According to r²SCAN+U+rVV10, NiO2F (P-1) has a C45 of 0.0 GPa, a C46 of 0.3 GPa and a C56 of -0.1 GPa.
At the DFT (r2SCAN) level, Yb2Zn3Ge3 (C2/m, monoclinic) shows a C11 of 140 GPa, a C12 of 32.3 GPa, a C13 of 36.9 GPa, a C22 of 143 GPa, a C23 of 48.9 GPa and a C33 of 129 GPa.
According to DFT (r2SCAN), SrBi2PdO6 (R3, rhombohedral) (remark: elastically unstable) has a C15 of -37.7 GPa.
According to r²SCAN+U, CaMn3O5 (P21/m) has a C11 of 222 GPa, a C12 of 84.5 GPa, a C13 of 72.1 GPa, a C22 of 256 GPa, a C23 of 110 GPa and a C33 of 230 GPa.
According to DFT (r2SCAN), La8Co3 (R-3, rhombohedral) has a C15 of -1.8 GPa.
According to DFT (r2SCAN), RhPdGe (Pnma) has a C11 of 169 GPa, a C12 of 156 GPa, a C13 of 163 GPa, a C22 of 263 GPa, a C23 of 166 GPa and a C33 of 303 GPa.
At the DFT (r2SCAN) level, Na3B7O12 (P-1) shows a C44 of 14.4 GPa, a C55 of 27.9 GPa, a C66 of 54.5 GPa, a C14 of -13.1 GPa, a C15 of 12.9 GPa and a C16 of -11.9 GPa.
At the DFT (r2SCAN) level, BiAlO4 (Cmmm, orthorhombic) shows a C44 of 131 GPa, a C55 of 76.0 GPa and a C66 of 48.9 GPa.
According to DFT (r2SCAN), SrCa2B18 (P4/mmm, tetragonal) has a C11 of 447 GPa, a C12 of 8.6 GPa, a C13 of 8.5 GPa, a C33 of 447 GPa, a C44 of 54.9 GPa and a C66 of 58.0 GPa.
At the r²SCAN+U+rVV10 level, Mn5SnO12 (C2/m, monoclinic) shows a C44 of 14.6 GPa, a C55 of 14.7 GPa, a C66 of 144 GPa, a C15 of 6.1 GPa, a C25 of -6.1 GPa and a C35 of 0.0 GPa.
According to DFT (r2SCAN), Zr3RhIr2 (Immm, orthorhombic) has a C44 of 92.0 GPa, a C55 of 54.5 GPa and a C66 of 92.4 GPa.
According to DFT (r2SCAN), SrTiIrO6 (P312, trigonal) has a C11 of 212 GPa, a C12 of 106 GPa, a C13 of 65.3 GPa, a C33 of 111 GPa, a C44 of 41.3 GPa and a C15 of -17.5 GPa.
At the DFT (r2SCAN) level, KPr(SeO4)2 (P21/c) shows a C46 of -2.7 GPa.
At the DFT (r2SCAN) level, Zr4CoNiAs2 (Pm, monoclinic) shows a C46 of 10.1 GPa.
At the r²SCAN+rVV10 level, YAlS3 (Ama2, orthorhombic) (remark: elastically unstable) shows a C11 of 101 GPa, a C12 of 15.1 GPa, a C13 of 21.2 GPa, a C22 of 24.5 GPa, a C23 of 6.9 GPa and a C33 of 76.4 GPa.
According to DFT (r2SCAN), Y2CoZn3 (Cm, monoclinic) has a C44 of 31.6 GPa, a C55 of 32.2 GPa, a C66 of 33.6 GPa, a C15 of -1.5 GPa, a C25 of 11.3 GPa and a C35 of 0.4 GPa.
According to r²SCAN+rVV10 and r²SCAN, MgZnTe2 (P3m1, trigonal) has a C11 of 67.5 GPa, a C12 of 33.6 GPa, a C13 of 27.7 GPa, a C33 of 83.4 GPa, a C44 of 13.3 GPa and a C14 of 0.5 GPa.
According to DFT (r2SCAN), Ca2IrN2 (I4/mmm, tetragonal) has a C11 of 141 GPa, a C12 of 50.2 GPa, a C13 of 52.2 GPa, a C33 of 275 GPa, a C44 of 45.8 GPa and a C66 of 62.6 GPa.
According to DFT (r2SCAN), Sc5P4O (I4, tetragonal) has a C16 of 1.9 GPa.
At the DFT (r2SCAN) level, V2Fe3Pt3 (Pmmm, orthorhombic) shows a C11 of 274 GPa, a C12 of 148 GPa, a C13 of 134 GPa, a C22 of 277 GPa, a C23 of 158 GPa and a C33 of 277 GPa.
At the r²SCAN+rVV10 level, Rb3Ce2BiSe6 (C2/m, monoclinic) shows a C44 of 24.2 GPa, a C55 of 24.2 GPa, a C66 of 24.3 GPa, a C15 of -10.7 GPa, a C25 of 10.6 GPa and a C35 of 0.0 GPa.
At the r²SCAN+rVV10 level, Sc4Bi3As (Cmmm, orthorhombic) shows a C11 of 125 GPa, a C12 of 26.9 GPa, a C13 of 64.7 GPa, a C22 of 161 GPa, a C23 of 27.4 GPa and a C33 of 122 GPa.
According to r²SCAN+rVV10, C14H18BrClN2 (P-1, triclinic) has a C24 of -0.9 GPa, a C25 of -1.2 GPa, a C26 of 2.0 GPa, a C34 of -0.2 GPa, a C35 of 1.6 GPa and a C36 of 2.0 GPa.
According to r²SCAN+rVV10, Cs2(N3)I (P4/mbm, tetragonal) has a C11 of 30.5 GPa, a C12 of 12.0 GPa, a C13 of 11.7 GPa, a C33 of 25.9 GPa, a C44 of 10.5 GPa and a C66 of 9.0 GPa.
According to DFT (r2SCAN), Hf2Rh2Cu2InAl (P-4m2, tetragonal) has a C11 of 245 GPa, a C12 of 105 GPa, a C13 of 148 GPa, a C33 of 201 GPa, a C44 of 70.2 GPa and a C66 of 31.8 GPa.
According to r²SCAN+rVV10, BaSnSiS4 (P21/m) (remark: elastically unstable) has a C46 of -7.5 GPa.
According to r²SCAN+U, Ag2NiF8 (P21/c) has a C46 of 1.5 GPa.
At the DFT (r2SCAN) level, La6Ru2Ag (C2/m, monoclinic) shows a C46 of -1.2 GPa.
According to r²SCAN+rVV10, C6H6CuN5 (Pmmn, orthorhombic) (remark: elastically unstable) has a C44 of 7.5 GPa, a C55 of -1.1 GPa and a C66 of 1.6 GPa.
At the DFT (r2SCAN) level, Pt6AlGe (P4/mmm, tetragonal) shows a C11 of 333 GPa, a C12 of 195 GPa, a C13 of 190 GPa, a C33 of 328 GPa, a C44 of 81.3 GPa and a C66 of 91.4 GPa.
At the DFT (r2SCAN) level, AuZn (I41/amd) shows a C11 of 169 GPa, a C12 of 145 GPa, a C13 of 103 GPa, a C33 of 191 GPa, a C44 of 33.2 GPa and a C66 of 64.3 GPa.
According to DFT (r2SCAN), Ni8GaSi2 (C2/m, monoclinic) has a C11 of 254 GPa, a C12 of 155 GPa, a C13 of 127 GPa, a C22 of 286 GPa, a C23 of 170 GPa and a C33 of 330 GPa.